At the r2SCAN+rVV10 level, C$_{28}$H$_{28}$Cu$_{2}$I$_{2}$N$_{6}$S$_{2}$ [P$\bar{1}$, #2] shows an E(VB) − E(VB−1) of 0.03 eV. According to r2SCAN+rVV10, K$_{3}$Y$_{3}$SnS$_{8}$ [R$\bar{3}$m, #166] has an E(VB) − E(VB−1) of 0.00 eV. At the r2SCAN level, HfNiGe [F$\bar{4}$3m, #216] shows an E(VB) − E(VB−1) of 0.00 eV. According to r2SCAN+rVV10, C$_{13}$H$_{13}$BrO$_{3}$S [P$\bar{1}$, #2] has an E(VB) − E(VB−1) of 0.00 eV.